DFT results

## ScInN2 (space group Pmmm)
PET-OMAD-S (machine-learned potential) results
compression modulus: 183 GPa

## Cu₃Sn(100) (Pmmn)/AlSb(110) (F4̄3m)
r2SCAN+rVV10 results
shortest film–substrate distance: 2.45 Å
interface dipole: 0.318 eV

## CrS₂ (space group C2/m, monoclinic), using the TiS₂ cell parameters
r2SCAN+rVV10 results
electronic density of states near the Fermi level (within about 0.4 eV): 0.610 states/eV per atom
degree of spin polarisation around EF: 70.10 %
maximum local spin moment: 2.715 Bohr magnetons

## RbAsS₃ (space group P2₁, monoclinic)
r2SCAN with spin–orbit coupling results
spin-orbit-induced spin splitting in the valence band: 36 meV
spin splitting ΔCB: 32 meV

## MnCoZn (space group P3m1, trigonal)
r2SCAN results
manganese site moment: 3.52 Bohr magnetons
cobalt site moment: 1.78 Bohr magnetons
zinc site moment: -0.06 Bohr magnetons

## GdAgO₂ (space group P6₃/mmc, hexagonal)
r2SCAN results
energy separation to the next valence band of the same spin: 0.00 eV

## CaHfSi2O7 (space group C2)
r2SCAN results
remark: without LO-TO splitting
highest Γ-point phonon frequency: 1033 1/cm

## RbVBr₃ (space group P6₃/mmc, hexagonal)
r2SCAN with spin–orbit coupling results
magnetocrystalline anisotropy energy per unit volume: -0.097 MJ/m³
magnetocrystalline anisotropy energy: -0.090 meV per magnetic atom

## K2Tl2SnCl6 (space group C2/m)
r2SCAN+rVV10 results
calculated direct band gap with SOC: 2.84 eV

## Ti₃NTe (space group Cmcm, orthorhombic), Bi_Ti (site 2 of 2), site fraction 1/18
r2SCAN results
lattice constant a: 3.380 Å
lattice constant b: 12.18 Å
unit cell dimension c: 7.844 Å
average distance from the dopant site to its 2 nearest neighbors: 2.743 Å
relative variation of the volume per atom: 7.314 %

## AgMnIn₂Se₄ (space group Fmm2, orthorhombic)
r2SCAN+rVV10 results
stiffness matrix element C44: 17.5 GPa
stiffness matrix element C55: 16.0 GPa
stiffness matrix element C66: 9.8 GPa

## Na₄MnSbO₆ (space group P1, triclinic)
r2SCAN+U results
Mn-projected spin moment magnitude from a calculation with spin-orbit coupling: 3.42 Bohr magnetons
spin contribution to the total magnetic moment with SOC: 4.00 μB per formula unit

## Sr₂TiSnO₆ (space group C2/m, monoclinic)
r2SCAN results
conduction-band Fröhlich electron–phonon coupling constant: 2.36
stabilisation energy of the electron polaron: 180 meV
Fröhlich polaron coupling constant for holes: 3.81
stabilisation energy of the hole polaron: 297 meV

## Ti₄AuAg (space group P4/mmm, tetragonal)
HSE06 results
wavenumber of the lowest-lying optical phonon at the Brillouin zone centre (negative if imaginary): 74.38 1/cm

## MnSc₂TeO₈ (space group Cmmm, orthorhombic), (021) surface plane, terminated by a half-occupied layer of O, with a half-occupied layer of TeO₂, a half-occupied layer of O and Sc beneath, from the bulk band edges
r2SCAN+U results
surface electron affinity (EA): 5.75 eV

## YScIn₂N₄ (space group I4/mmm, tetragonal), at p = 16 GPa
PBEsol results
calculated VBM–CBM gap: 0.55 eV

## Fe₂Pt₃Ni₇ (space group C2/m, monoclinic)
PBEsol results
formation energy: -0.12 eV per atom

## Fr₂AgF₈ (space group I4/mmm, tetragonal)
r2SCAN results
magnetic moment: 0.00 μB/atom

## CaCo₂O₄ (space group I4₁/a, tetragonal)
r2SCAN+U results
shear modulus G: 51 GPa
Young's modulus E: 135 GPa

## WNi3 (space group P63/mmc), on the lattice of WIr3
r2SCAN+rVV10 results
remark: doubtful
electronic density of states near the Fermi level (within about 0.2 eV): 0.854 states/eV per atom

## Ru₂Si(001) (Pnma)/CaSnO₃(101̄4) (R3̄)
r2SCAN+rVV10 results
shortest film–substrate distance: 1.68 Å
interface dipole: 0.808 eV

## Ca₄Mn₃AlO₁₀ (space group Pm, monoclinic)
r2SCAN+U results
effective density of states in the valence band at room temperature: 6.3e+19 per cm³
energy separation to the next valence band of the same spin: 0.12 eV
energy spacing ΔE between the α- and β-spin valence-band tops: 0.12 eV

## Ta₂O₅(110) (C2/c) on a MoO₃(100) (Pnma) substrate
r2SCAN+rVV10 with HSE06 band edges results
valence band lineup (Ta₂O₅ measured from MoO₃): 2.30 eV
conduction band lineup (Ta₂O₅ measured from MoO₃): 3.78 eV

## MgNa₂SnS₄ (space group I4̄, tetragonal)
r2SCAN results
orientationally averaged effective hole mass (harmonic average): 0.816 m0
maximum zone-centre phonon frequency ω_max of the modelled cell: 364.0 1/cm